DFT results

According to DFT-HSE06, Fe on the Zn site in HgZn₃Se₄ (space group Pmn2₁) (Wyckoff position 2a (0, 0.83, 0.49)) has a charge-state transition level (0/+1) referenced to the VBM of 0.28 eV and a donor ionization energy (0/+1) of 1.41 eV. According to r2SCAN+rVV10 with HSE06 band edges, Sn on the As site in GeSi₂As₃ (space group C2/m) (4i Wyckoff site with reduced coordinates (0.34, 0, 0.95)) has an acceptor ionization energy (−1/0) of 0.06 eV and a charge-state transition level (−1/0) under the CBM of 1.19 eV. At the DFT-HSE06 level, Ni on Sb's site in LaSb3O9 (space group Cmcm) (site 8f at 0 0.38 0.59) shows an acceptor ionization energy (−1/0) of 1.12 eV, a charge-state transition level (−1/0) under the CBM of 2.39 eV, a charge-state transition level (−2/−1) referenced to the VBM of 1.95 eV, a charge-state transition level (−2/−1) under the CBM of 1.56 eV, a charge-state transition level (−3/−2) referenced to the VBM of 2.79 eV and a charge-state transition level (−3/−2) under the CBM of 0.72 eV. According to r2SCAN with HSE06 band edges, a Li-on-Sr antisite defect in Li₂SrGeS₄ (space group I4̄2m) has a charge-state transition level (0/+1) referenced to the VBM of 0.27 eV, a donor ionization energy (0/+1) of 2.97 eV, an acceptor ionization energy (−1/0) of 0.47 eV and a charge-state transition level (−1/0) under the CBM of 2.78 eV. At the DFT-r2SCAN level, the complex formed by P on the C site and a Si-on-C antisite defect in 4H-silicon carbide (space group P6₃mc) shows a charge-state transition level (+1/+2) referenced to the VBM of -0.19 eV. At the DFT-HSE06 level, an In-on-La antisite defect in orthorhombic lanthanum indate shows a charge-state transition level (0/+2) referenced to the VBM of 0.48 eV, a charge-state transition level (0/+2) under the CBM of 3.82 eV, a charge-state transition level (−2/0) referenced to the VBM of 3.51 eV and a charge-state transition level (−2/0) under the CBM of 0.80 eV. At the DFT-HSE06 level, O on the N site in InGa₃N₄ (space group P3m1) (1b position, fractional coordinates 1/3, 2/3, 0.92) shows a charge-state transition level (0/+1) referenced to the VBM of 1.84 eV and a donor ionization energy (0/+1) of 0.02 eV. At the DD-RSH-CAM level, a Nb self-interstitial in monoclinic aluminum niobate shows a charge-state transition level (+4/+5) referenced to the VBM of 2.79 eV, a charge-state transition level (+4/+5) under the CBM of 3.44 eV, a charge-state transition level (+3/+4) referenced to the VBM of 2.94 eV, a charge-state transition level (+3/+4) under the CBM of 3.28 eV, a charge-state transition level (+2/+3) referenced to the VBM of 3.91 eV and a charge-state transition level (+2/+3) under the CBM of 2.32 eV. According to PBE0, the complex formed by a vacant O site and the H interstitial in C-type scandium oxide (remark: at or just beyond a band edge in HSE06) has a charge-state transition level (−2/−1) referenced to the VBM of 6.14 eV and a charge-state transition level (−2/−1) under the CBM of 0.31 eV. According to DFT-HSE06, an As-on-Se antisite defect in β-LiAsSe₂ (Wyckoff position 4a (0.26, 0.29, 0.28)) has a charge-state transition level (+1/+3) referenced to the VBM of 0.11 eV, a charge-state transition level (+1/+3) under the CBM of 1.18 eV, a charge-state transition level (−1/+1) referenced to the VBM of 0.28 eV and a charge-state transition level (−1/+1) under the CBM of 1.00 eV. At the DFT-HSE06 level, F on the O site in monoclinic yttrium oxide (space group C2/m) (4i Wyckoff site with reduced coordinates (0.03, 0, 0.66)) shows a charge-state transition level (0/+1) referenced to the VBM of 5.29 eV, a donor ionization energy (0/+1) of 0.31 eV, an acceptor ionization energy (−1/0) of 5.42 eV and a charge-state transition level (−1/0) under the CBM of 0.19 eV. According to r2SCAN with HSE06 band edges, a vacant Zn site in ZrCuSiAs-type LaZnAsO (space group P4/nmm) has an acceptor ionization energy (−1/0) of 0.01 eV, a charge-state transition level (−1/0) under the CBM of 1.29 eV, a charge-state transition level (−2/−1) referenced to the VBM of 0.06 eV and a charge-state transition level (−2/−1) under the CBM of 1.25 eV. According to DFT-HSE06, Sm on Sr's site in Li4SrP2 (space group R-3m) (remark: 4f levels left out) has a charge-state transition level (0/+1) referenced to the VBM of 1.62 eV and a donor ionization energy (0/+1) of 0.03 eV. According to r2SCAN+rVV10 with HSE06 band edges, Mg on Al's site in Mg2Al2Se5 (space group P-3m1) (remark: further charges may be stable) has an acceptor ionization energy (−1/0) of 0.57 eV and a charge-state transition level (−1/0) under the CBM of 1.56 eV. According to DFT-HSE06, Mg on the Al site in Al₇BN₈ (space group Cm) (Wyckoff site 4b, x = 0.34, y = 0.24, z = 0.17) has a charge-state transition level (+1/+2) referenced to the VBM of 1.06 eV, a charge-state transition level (+1/+2) under the CBM of 3.99 eV, a charge-state transition level (−1/+1) referenced to the VBM of 1.11 eV and a charge-state transition level (−1/+1) under the CBM of 3.95 eV. At the DFT-HSE06 level, Cl on the O site in K₃(CO₃)F (space group R3̄c) shows a charge-state transition level (0/+1) referenced to the VBM of 2.93 eV, a donor ionization energy (0/+1) of 2.95 eV, an acceptor ionization energy (−1/0) of 3.66 eV and a charge-state transition level (−1/0) under the CBM of 2.21 eV.